DFT results

At the r²SCAN level, the cobalt platinum nitride Co₃PtN (space group Pm-3m, cubic) shows a states at Fermi level with spin-orbit coupling of 0.90 per eV per atom and a cohesive energy with spin-orbit coupling of 4.79 eV/atom. At the r²SCAN level, the Sr-Ni-Sn compound SrNiSn₃ (space group I4mm, tetragonal) shows a states at Fermi level with spin-orbit coupling of 0.33 per eV per atom. At the r²SCAN level, the Rh-Ir-Zn compound Rh₃IrZn₂ (space group P4/mmm, tetragonal) shows a states at Fermi level with spin-orbit coupling of 0.85 per eV per atom and a cohesive energy with spin-orbit coupling of 4.43 eV/atom. According to r2SCAN+rVV10, Sb2F13 (space group P-1) has a states at Fermi level with spin-orbit coupling of 0.52 per eV per atom. At the r²SCAN level, the Ti-Rh-Pt-Al compound Ti₂RhPtAl₂ (space group P-6m2, hexagonal) shows a states at Fermi level with spin-orbit coupling of 0.58 per eV per atom and a cohesive energy with spin-orbit coupling of 5.37 eV/atom. According to r²SCAN, the strontium platinum aluminum germanide SrPtAl₂Ge (space group I4mm, tetragonal) has a states at Fermi level with spin-orbit coupling of 0.29 per eV per atom. At the r2SCAN+rVV10 level, Rb₂Tl₂Te₂S (space group C2/m, monoclinic) shows a states at Fermi level with spin-orbit coupling of 0.06 per eV per atom. According to r2SCAN+rVV10, the mercury antimonide HgSb₂ (space group Cmcm, orthorhombic) has a states at Fermi level with spin-orbit coupling of 0.36 per eV per atom.